First-principles data

Compound	Space group	Functional	Result
CoMg14Ca	Pm	DFT-r2SCAN	volume 22.6 Å³/atom
Cu2BaTe2	Pnma	r2SCAN with spin–orbit coupling	valence spin splitting 0.00 meV; valence spin splitting coefficient α 0.00 eV Å; conduction spin splitting 0.00 meV; conduction spin splitting coefficient α 0.00 eV Å